Computed values

| Crystal | Symmetry | Method | Result |
|---|---|---|---|
| Ta8Ru | #139 | PBEsol | unit cell volume 307.9 Å³; number of formula units Z 2; volume per atom 17.11 Å³ |
| CuAl2SbO6 | #2 | r²SCAN+rVV10 | volume of the unit cell 302.4 Å³; number of atoms in the cell 30 |
| SrNiAg | #11 | r2SCAN | conventional cell volume (Z = 12) 885.2 Å³; volume per atom 24.59 Å³ |
| Y6SnSb5 | #12 | r²SCAN+rVV10 | conventional cell volume (24 atoms) 709.9 Å³; volume per atom 29.58 Å³ |
| C12H16N6O6 | #14 | r²SCAN+rVV10 | unit cell volume (Z = 2) 700.0 Å³ |
| NaAlSb4 | Pnma | r²SCAN+rVV10 | volume of the unit cell (Z = 4) 730.1 Å³; volume per atom 30.42 Å³ |
| scandium arsenate (ScAsO4) | #88 | PBE | cell volume 255.6 Å³; number of formula units Z 4; volume per atom 10.65 Å³ |
| Y2RuIn | P4/mmm | r²SCAN+rVV10 | conventional cell volume (Z = 1) 91.48 Å³; volume per atom 22.87 Å³ |
| HfZr3 | #194 | PBEsol | volume of the unit cell 178.0 Å³; number of formula units Z 2; volume per atom 22.25 Å³ |
| CsKGe2Cl6 | #123 | PET-OMat-S+D3(BJ) (machine-learned potential) | unit cell volume (10 atoms) 287.8 Å³ |
| La3Cu2GaO9 | #165 | r²SCAN+U | unit cell volume (Z = 2) 350.1 Å³ |
| Sc2AlN3 | Pmmn | PET-OMAD-S (machine-learned potential) | unit-cell volume 122.8 Å³; number of atoms in the cell 12 |
| CuZnHgBS4 | #82 | MACE-MPA-0 (machine-learned potential) | unit cell volume 293.7 Å³; number of atoms in the cell 16 |
| ordered Mg0.75Zn0.25S | #221 | SevenNet-0 (machine-learned potential) | unit cell volume (8 atoms) 140.6 Å³; volume per atom 17.57 Å³ |
| TlSBr7 | #146 | r²SCAN+rVV10 | unit cell volume (hexagonal axes, Z = 3) 1021 Å³ |
| ScPt2Ni | P4/mmm | HSE06 | cell volume 59.30 Å³; number of formula units Z 1 |
| VMoN2 | #164 | optB88-vdW | cell volume 37.66 Å³; number of formula units Z 1; volume per atom 9.415 Å³ |
| InSb5Te9 | #157 | rev-vdW-DF2 | unit-cell volume (15 atoms) 496.7 Å³ |
| Mo2Mn3Co | R-3m | PET-OMat-S (machine-learned potential) | unit-cell volume (hexagonal axes) 220.0 Å³; number of formula units Z 3; volume per atom 12.22 Å³ |
| Ir3Si2 | #164 | r²SCAN+SOC | conventional cell volume 70.48 Å³; number of formula units Z 1 |
| Mn4O7F | #5 | r²SCAN+U | cell volume 458.9 Å³; number of formula units Z 4 |
| rubidium iodide (RbI) | #194 | rev-vdW-DF2 | cell volume (4 atoms) 246.0 Å³ |
| YLuSi2O7 | #5 | PBE | unit cell volume (Z = 2) 288.8 Å³; volume per atom 13.13 Å³ |
| Zr10Fe10Si10H9 | #81 | PBEsol | unit cell volume 458.6 Å³; number of formula units Z 1 |
| Ti2NbO6 | #136 | r2SCAN | volume of the unit cell 196.6 Å³; number of formula units Z 2 |
| Cu2InGaSe3S | P1 | LDA | unit cell volume (8 atoms) 171.8 Å³ |
| Sn2Zr3Se8 | #12 | PBEsol | unit cell volume (Z = 2) 700.7 Å³; volume per atom 26.95 Å³ |
| Ag3LuBr6 | R3 | SevenNet-l3i5 (machine-learned potential) | unit cell volume (hexagonal axes) 875.8 Å³; number of atoms in the cell 30 |
| In2GaAlP4 | #8 | PBEsol | cell volume 364.2 Å³; number of atoms in the cell 16 |
| LaNi2Ge2 | #139 | PBEsol | cell volume 168.8 Å³; number of formula units Z 2 |
| cesium aluminate (CsAlO2) | #227 | r2SCAN | cell volume (32 atoms) 536.6 Å³ |
| Cu2Pd3Se8 | #12 | r2SCAN | volume of the conventional unit cell (Z = 2) 545.0 Å³ |